Calculated properties

Within GGA-PBEsol, LaCrCl5F (I4mm) is found to have a unit cell volume of 468.3 Å³ and a number of atoms in the cell of 16.
CuHfAs2 (R-3m) was studied in r²SCAN, where its unit cell volume (hexagonal axes, Z = 3) equals 224.8 Å³.
Within GGA-PBEsol, Fe3GaSi2 (P4/mmm) is found to have a conventional cell volume (6 atoms) of 63.71 Å³.
Within r²SCAN, Na2ZnSiS2Se2 (Fmm2) is found to have a cell volume of 774.8 Å³ and a number of atoms in the cell of 32.
Ba2IrTaO6 (Fm-3m) was studied in r²SCAN, where its conventional cell volume equals 534.8 Å³ and its number of atoms in the cell equals 40.
Within SevenNet-0 (machine-learned potential), bismuthyl chloride (P4/nmm) (remark: doubtful: it relaxed to a cell whose proportions differ from the given one's by over 8%) is found to have a cell volume V of 126.6 Å³ and a number of atoms in the cell of 6.
Ba2ThO4 (Pbam) was studied in r²SCAN, where its unit cell volume (Z = 2) equals 270.3 Å³.
Mn5O6(TeO3)2 (P-1) was studied in r2SCAN+U+rVV10, where its unit-cell volume equals 243.0 Å³ and its number of atoms in the cell equals 19.
Within r2SCAN+rVV10, MgAs4 (P41212) is found to have a unit cell volume (Z = 4) of 460.2 Å³ and a volume per atom of 23.01 Å³.
Zn2HfSnO6 (R3) was studied in PBEsol0, where its unit cell volume (hexagonal axes) equals 335.9 Å³, its number of atoms in the cell equals 30 and its volume per atom equals 11.20 Å³.
Within r2SCAN+rVV10, InTe2 (P-3m1) is found to have a cell volume of 90.18 Å³ and a number of formula units Z of 1.
fluorite-type barium difluoride was studied in MACE-MPA-0 (machine-learned potential), where its unit cell volume (12 atoms) equals 250.3 Å³.
Within SevenNet-0 (machine-learned potential), TiNb5C3 (P31m) is found to have a cell volume V (9 atoms) of 127.4 Å³ and a volume per atom of 14.16 Å³.
Within GGA-PBEsol, RbNaTl2Si2 (P4mm) is found to have a volume of the conventional unit cell of 173.2 Å³ and a number of formula units Z of 1.
Within r2SCAN+U, MgNiO3 (R-3) is found to have a cell volume V (hexagonal axes, 30 atoms) of 278.7 Å³.
MnPt2N (I4/mmm) was studied in GGA-PBE, where its volume of the unit cell equals 101.1 Å³ and its number of atoms in the cell equals 8.